First-principles data

[r2SCAN+rVV10] a-(Si0.9Ge0.1)O2 (remark: a learned potential made the glass): Cahill-Pohl minimum thermal conductivity at 300 K = 1.0 W/(m K), Cahill-Pohl minimum thermal conductivity at high temperature = 1.1 W/(m K), longitudinal speed of sound = 5.68 km/s, transverse speed of sound = 3.43 km/s
[r2SCAN+rVV10] ordered Ga0.5Al0.5F2 in No. 12: electron mass (along b) = 0.35 m_e, electron mass (at 9° from a) = 1.1 m_e, electron mass (at 9° from the normal to the ab plane) = 3.8 m_e
[r2SCAN] high-temperature clinoenstatite (MgSiO3), at 300 K: frequency below which heat is carried (50%) = 91 cm-1, frequency below which heat is carried (90%) = 301 cm-1
[r2SCAN] ZnGaSn2 in No. 123: formation energy = 0.24 eV/atom
[r2SCAN] ErMnNi4 in No. 216: states at the Fermi level per eV per atom of its element (Er 5d) = 0.39, states at the Fermi level per eV per atom of its element (Mn 3d) = 0.26, states at the Fermi level per eV per atom of its element (Ni 3d) = 0.87
[LDA] B2 BeTi, neutral titanium-on-beryllium antisite, 64-atom cell (remark: doubtful: the moment doesn't fit the electron count, so bands are partly filled on this k-mesh): net spin moment of the cell = 1.075 μB, largest spin moment on one atom = 0.451 μB
[r2SCAN+rVV10 with HSE06 band edges] Cs2GeCl6 in Fm-3m, interstitial Ge, in the growth that favours it most (remark: further charges may be stable): formation energy with Fermi level in mid gap = -0.49 eV
[r2SCAN] Ni2In-type Cu2In, copper 2p core state, reference: copper, in space group 225: binding energy from the Fermi level = 933.48 eV, binding energy shift = 0.78 eV, initial state part of the shift = 0.47 eV, screening part of the shift = 0.31 eV